DFT results

| Crystal | Symmetry | Case | Functional | Result |
|---|---|---|---|---|
| orthorhombic Ni2Ta11Se8 | #58 | - | DFT (r2SCAN) | energy above hull 8 meV/atom; cohesive energy 6.21 eV/atom; states at Fermi level 0.66 per eV per atom; unenhanced Sommerfeld coefficient 32.6 mJ/(mol K²); density 11.24 g/cm³; formation energy with spin-orbit coupling -0.642 eV/atom |
| orthorhombic ScZr6Co2 | #71 | - | DFT (r2SCAN) | energy above hull 127 meV/atom; cohesive energy 5.32 eV/atom; states at Fermi level 1.20 per eV per atom; unenhanced Sommerfeld coefficient 25.47 mJ/(mol K²); density 6.44 g/cm³ |
| tetragonal Pd5Pt4In4 | #87 | - | DFT (r2SCAN) | energy above hull 49 meV/atom; cohesive energy 4.54 eV/atom; states at Fermi level 0.39 per eV per atom; unenhanced Sommerfeld coefficient 12.1 mJ/(mol K²); density 13.77 g/cm³; formation energy with spin-orbit coupling -0.459 eV/atom |
| tetragonal Mg5PdCu4 | #123 | - | DFT (r2SCAN) | energy above hull 52 meV/atom; cohesive energy 3.01 eV/atom; states at Fermi level 0.31 per eV per atom; unenhanced Sommerfeld coefficient 7.2 mJ/(mol K²); density 5.23 g/cm³ |
| orthorhombic CaMo2O5 | #59 | - | PBEsol+DMFT | electronic heat capacity coefficient γ 10.832 mJ/(mol K²) |
| orthorhombic La2Fe2S5 | #36 | - | DFT (r2SCAN) | isochoric heat capacity (50 K) 59.4 J/(mol K); isochoric heat capacity (100 K) 134.1 J/(mol K); isochoric heat capacity (200 K) 191.7 J/(mol K); isochoric heat capacity (298 K) 208.8 J/(mol K); isochoric heat capacity (600 K) 220.5 J/(mol K); isochoric heat capacity (1000 K) 223.2 J/(mol K) |
| monoclinic La2Ir2Al3 | #12 | - | DFT (r2SCAN) | energy above hull 15 meV/atom; cohesive energy 5.56 eV/atom; states at Fermi level 0.50 per eV per atom; unenhanced Sommerfeld coefficient 8.19 mJ/(mol K²); density 8.42 g/cm³; formation energy with spin-orbit coupling -0.858 eV/atom |
| orthorhombic TaCoSi | #63 | - | PBEsol+DMFT | electronic heat capacity coefficient γ 5.358 mJ/(mol K²) |
| orthorhombic RuIrO4 | #31 | +2.4% biaxial strain in (001), no Poisson relaxation | PBEsol+DMFT | electronic heat capacity coefficient γ 13.488 mJ/(mol K²) |
| tetragonal Y5RhAu4 | #123 | - | DFT (r2SCAN) | energy above hull 39 meV/atom; cohesive energy 4.87 eV/atom; states at Fermi level 0.53 per eV per atom; unenhanced Sommerfeld coefficient 12.4 mJ/(mol K²); density 9.89 g/cm³; formation energy with spin-orbit coupling -0.922 eV/atom |
| orthorhombic LaScGa | #62 | - | DFT (r2SCAN) | energy above hull 0.0 meV/atom; cohesive energy 4.14 eV/atom; states at Fermi level 0.14 per eV per atom; unenhanced Sommerfeld coefficient 0.96 mJ/(mol K²); density 5.37 g/cm³ |
| tetragonal Zr9S2 | #141 | - | DFT (r2SCAN) | isochoric heat capacity (50 K) 74 J/(mol K); isochoric heat capacity (100 K) 173 J/(mol K); isochoric heat capacity (200 K) 240 J/(mol K); isochoric heat capacity (298 K) 257 J/(mol K); isochoric heat capacity (600 K) 270 J/(mol K); isochoric heat capacity (1000 K) 273 J/(mol K) |
| Y3CuTe5 | Cmcm | - | r2SCAN, quasi-harmonic to first order, at constant pressure, with the electrons' part, if any | heat capacity at constant pressure at 300 K by r2SCAN 221.4 J/(mol K) |
| V12AsP3 | Fm-3 | - | PBEsol+DMFT | electronic heat capacity coefficient γ 20.51 mJ/(mol K²) |
| tetragonal CaAuGa3 | #107 | - | DFT (r2SCAN) | energy above hull 0.0 meV/atom; cohesive energy 3.36 eV/atom; states at Fermi level 0.33 per eV per atom; unenhanced Sommerfeld coefficient 3.90 mJ/(mol K²); density 7.49 g/cm³; formation energy with spin-orbit coupling -0.569 eV/atom |
| Zn3CoN | P4/mmm | +2% uniaxial strain along [001] | PBEsol+DMFT | electronic heat capacity coefficient γ 11.445 mJ/(mol K²) |